DFT results

r²SCAN predicts that trigonal Co$_{5}$Te$_{8}$ in P-3m1 has a r2SCAN full-QHA average linear CTE at room temperature of 13.3 ×10⁻⁶ K⁻¹, a proportion of the positive part of the thermal expansion coefficient α at room temperature cancelled by phonons with Grüneisen parameter γ < 0, from the r2SCAN functional of 0.00 % and a thermal expansion mismatch (r2SCAN mean α$_{L}$ at room temperature vs. 21 × 10⁻⁶/K) of 8.6 ×10⁻⁶ K⁻¹.

r²SCAN + SOC gives triclinic C$_{16}$H$_{12}$O in P-1 a SOC-induced valence-band spin splitting of 0.00 meV, a k-linear spin-splitting coefficient of the valence band of 0.00 eV Å, a spin splitting of the conduction band of 0.00 meV and a coefficient α of the linear-in-k spin splitting in the conduction band of 0.00 eV Å.

HISS gives tetragonal TiRhCoCd in I-4m2 (using the TiRhCoIn cell parameters) a near-Fermi-level density of states (DOS, window half-width ≈ 0.4 eV) of 0.164 states/eV per atom.

r²SCAN + SOC gives cubic FeCo$_{7}$ in Im-3m an orbital contribution to the Fe magnetic moment with spins oriented along the a axis of 0.049 μB.

r²SCAN gives tetragonal La$_{2}$Pt$_{4}$In$_{3}$Si in P-4m2 a number of 5s electrons per indium atom in filled states of 1.2, a band center ε_5s − E$_{F}$ of occupied In states of -6.14 eV, a number of 5p electrons per indium atom in filled states of 2.1, a band center ε_5p − E$_{F}$ of occupied In states of -3.09 eV, a number of 3p electrons per silicon atom in filled states of 2.8 and a band center ε_3p − E$_{F}$ of occupied Si states of -3.27 eV.

r²SCAN predicts that Sc3Co2RuSn3 in P-62m (remark: metallic, and in good metals electrons carry most of the heat) has a Pugh ratio (K/G) of 1.94, a v$_{l}$ of 4.98 km s⁻¹, a speed of sound (transverse waves) of 2.75 km s⁻¹, an average sound velocity of 3.07 km s⁻¹, a Debye temperature of 348 K and a minimum lattice thermal conductivity κ$_{min}$ of 0.85 W/m·K.

r²SCAN+U predicts that tetragonal AcCdCr$_{2}$O$_{8}$ in I-4m2 has a paramagnetic Curie–Weiss temperature of -20 K.

r²SCAN gives tetragonal LaCrFeP$_{2}$ in I-4m2 a density of electronic states at ε$_{F}$ of 0.28 per eV per atom.

r²SCAN predicts that PrPm3Sm2N6 in C2/m (remark: 4f levels left out) has an E$_{hull}$ of 5 meV atom⁻¹ and a ρ of 7.99 g/cc.

r²SCAN gives L21 Fe$_{2}$VAl (300 K) a median mean free path of heat-carrying phonons of 66 nm, a v$_{median}$ of heat-carrying phonons of 3.7 km s⁻¹ and a median τ$_{ph}$ (heat carriers) of 21 ps.

SevenNet-0 (machine-learned potential) gives monoclinic TiWO$_{5}$ in C2/c a B$_{0}$ of 51 GPa.

r²SCAN gives orthorhombic BaTe$_{2}$O$_{6}$ in Cmcm a V$_{zz}$(Ba) of -9.14 ×10²¹ V/m², an EFG asymmetry (Ba) of 0.22, an absolute value of eQV_zz/h at the barium nucleus of 52.1 MHz and a highest zero-field quadrupole resonance frequency of the Ba nuclei of 26.3 MHz.

r²SCAN gives MgNb2Rh3 in P4/mmm a hyperbolic bandwidth of 0.00 eV and an average imaginary part of the interband relative permittivity (800–2500 nm) of 36.

r²SCAN+U predicts that β-oxovanadium(IV) sulfate in Pnma has an axial strain ε$_{a}$ (%) at a volume strain of 1% of 0.20, a relative change in lattice constant b (%) for a volume expansion of 1% of 0.11 and a percent change in lattice parameter c per 1% change in volume of 0.69.

r²SCAN gives Sr2ZrPd3As4 in P-4m2 a ρλ along the worst axis of 319 ×10⁻¹⁶ Ω m².

r²SCAN gives orthorhombic CuInZrSeS$_{2}$ in Cmcm (remark: elastically unstable) a second-order elastic constant C$_{11}$ of 110 GPa, a second-order elastic constant C$_{12}$ of 19.0 GPa, a second-order elastic constant C$_{13}$ of 14.3 GPa, a second-order elastic constant C$_{22}$ of 44.5 GPa, a second-order elastic constant C$_{23}$ of 15.7 GPa and a second-order elastic constant C$_{33}$ of 123 GPa.

r²SCAN gives tetragonal Na$_{4}$NpO$_{5}$ in I4/m (300 K) a frequency below which phonons contribute 50% of κ$_{L}$ of 51 cm-1 and a frequency below which phonons contribute 90% of κ$_{L}$ of 279 cm-1.

AFQMC on cohesion (with the RPA's size correction) predicts that rhombohedral MgZnTeSe in R3m has a cohesive energy from auxiliary-field quantum Monte Carlo of 3.01 eV/atom and a ratio of the correlation contribution to the total cohesive energy of 36 %.

r²SCAN predicts that monoclinic Pt$_{8}$Zn$_{2}$Ge in C2/m has an imaginary part of the dielectric constant due to interband transitions at 3 eV of 14 and an imaginary part of the dielectric constant due to interband transitions at 5 eV of 6.6.

r²SCAN predicts that cubic Ba$_{2}$GaNbO$_{6}$ in Fm-3m has a B$_{0}$ of 169 GPa.

GGA-PBEsol predicts that CdScBi in P4/nmm has an average volume per atom of 25.4 Å^3/atom.

r²SCAN+rVV10 gives the monoclinic As$_{2}$SeS$_{2}$ (110) surface in P2$_{1}$/c (top layer As, then Se) an isotropic surface stress f (tensile positive) of 0.1 N/m.

r²SCAN predicts that cubic Tl$_{2}$Pt$_{2}$O$_{7}$ in Fd-3m has a frequency of the highest polar LO mode of 679 cm-1.

r²SCAN predicts that tetragonal CaZn$_{2}$Ge$_{2}$ in I4/mmm has a V$_{zz}$(Ca) of 0.78 ×10²¹ V/m², an EFG asymmetry (Ca) of 0.00, an absolute value of eQV_zz/h at the calcium nucleus of 0.767 MHz, a highest zero-field quadrupole resonance frequency of the Ca nuclei of 0.164 MHz, a V$_{zz}$(Zn) of -2.20 ×10²¹ V/m² and an EFG asymmetry (Zn) of 0.00.

rMS-RPBEl predicts that HfWCr4 in F-43m has a near-Fermi-level density of states (DOS, window half-width ≈ 0.4 eV) of 0.997 states/eV per atom.

HSE gives orthorhombic GaAl$_{2}$As$_{2}$Sb in Imm2 a calculated direct gap E$_{g}$,dir of 1.719 eV.

r²SCAN predicts that tetragonal ScNiIrGa in I-4m2 has a Drude plasma frequency of 4.98 eV, a Fermi-surface rms average of v$_{F}$ of 6.73 ×10⁵ m/s, a ρ$_{0}$ × λ of 13.9 ×10⁻¹⁶ Ω m², an ω$_{p}$,min of 2.61 eV, a maximum plasma frequency of 7.79 eV and a ρλ product along the best axis of 5.87 ×10⁻¹⁶ Ω m².

r²SCAN gives hexagonal Y$_{3}$Mg$_{3}$PtCuZn in P-6 a second-order elastic constant C$_{11}$ of 92.3 GPa, a second-order elastic constant C$_{12}$ of 42.7 GPa, a second-order elastic constant C$_{13}$ of 60.1 GPa, a second-order elastic constant C$_{33}$ of 91.8 GPa and a second-order elastic constant C$_{44}$ of 43.2 GPa.

GGA-PBEsol gives ScFeGa5 in P4/mmm a softest optical mode frequency at q = 0 (negative if unstable) of 98.17 cm-1.

r²SCAN+U predicts that tetragonal gadolinium chromate(V) in I4$_{1}$22 has a number of 2p electrons per oxygen atom in filled states of 4.8 and an occupied O 2p band center relative to the valence band maximum of -4.06 eV.

optB86b-vdW gives monoclinic titanium tritelluride in P2$_{1}$/m an area-normalized exfoliation energy of 28.8 meV/Å^2, a depth of the highest occupied state below the vacuum level in an isolated layer of 4.90 eV, a total magnetic moment per area of an isolated single layer of 0 μB per nm², a calculated band gap shift of the free-standing single layer relative to the bulk of 0.00 eV and a ΔE$_{vac}$ across an isolated layer of 0.00 eV.

r²SCAN predicts that cubic V$_{6}$SnSi in Pm-3 has an imaginary part of the dielectric constant due to interband transitions at 0.5 eV of 74, an imaginary part of the dielectric constant due to interband transitions at 0.75 eV of 55, an imaginary part of the dielectric constant due to interband transitions at 1 eV of 51, an imaginary part of the dielectric constant due to interband transitions at 1.25 eV of 39, an imaginary part of the dielectric constant due to interband transitions at 1.5 eV of 29 and an imaginary part of the dielectric constant due to interband transitions at 2 eV of 27.